Formula; Space group; Theory; Result
KCaReO₅; #129; r2SCAN; "unit cell volume 290.1 Å³; number of atoms in the cell 16"
LiNa2F6; P321; PBEsol; "unit cell volume (Z = 1) 102.6 Å³; volume per atom 11.40 Å³"
L21 TaCo₂Al; -; r2SCAN; unit cell volume (16 atoms) 207.6 Å³
PbSnSSe; #160; rev-vdW-DF2; "unit cell volume (hexagonal axes, 12 atoms) 410.9 Å³; volume per atom 34.24 Å³"
Bi3AsS3; P21/m; PBEsol; "unit cell volume 370.2 Å³; number of formula units Z 2"
Rh₃In₂Se₂; #166; r2SCAN; "unit cell volume (hexagonal axes) 394.2 Å³; number of atoms in the cell 21"
LaZn; #221; PBEsol; "unit cell volume 50.21 Å³; number of atoms in the cell 2"
Nb₂V₃Ru; #166; r2SCAN; "unit cell volume (hexagonal axes, 18 atoms) 273.1 Å³; volume per atom 15.17 Å³"